{"formula": "Y2CrRuO7", "sg": "Imma", "xc": "r2SCAN+U", "Cr local moment [Bohr magnetons]": 2.32, "Ru local moment [Bohr magnetons]": -1.52}
{"formula": "Li8NpO6", "sg": "R-3", "xc": "r2SCAN+U", "Np local moment [Bohr magnetons]": 2.61}
{"formula": "Bi2NiTcO6", "sg": "P21/c", "xc": "r2SCAN+U", "Ni local moment [Bohr magnetons]": -1.68, "Tc local moment [Bohr magnetons]": 1.66}
{"formula": "Mg6CoGa2", "sg": "Imm2", "xc": "r²SCAN", "Co local moment [Bohr magnetons]": 1.40}
{"formula": "EuZnOSe", "sg": "P6_3mc", "xc": "r²SCAN", "Eu local moment [Bohr magnetons]": 6.65, "O local moment [Bohr magnetons]": -0.05}
{"formula": "CuCr3(PO4)4", "sg": "Pm", "xc": "r2SCAN+U", "Cu local moment [Bohr magnetons]": 0.73}
{"formula": "La5InSn2", "sg": "I4/mcm", "xc": "r²SCAN", "In local moment [Bohr magnetons]": -0.04, "Sn local moment [Bohr magnetons]": -0.04}
{"formula": "Sc2PdAl3", "sg": "P6_3/mmc", "xc": "r²SCAN", "Sc local moment [Bohr magnetons]": 0.31, "Pd local moment [Bohr magnetons]": 0.05}
{"formula": "CsRb2EuF6", "sg": "C2/m", "xc": "r²SCAN", "Eu local moment [Bohr magnetons]": 5.87}
{"formula": "Ce4RuPt3", "sg": "Pmm2", "xc": "r²SCAN", "Ru local moment [Bohr magnetons]": -0.07}
{"formula": "Co3Ni4Pd", "sg": "C2/m", "xc": "r²SCAN", "Pd local moment [Bohr magnetons]": 0.28}
{"formula": "Na2CdRh2O6", "sg": "C2/m", "xc": "r²SCAN", "Rh local moment [Bohr magnetons]": 0.49}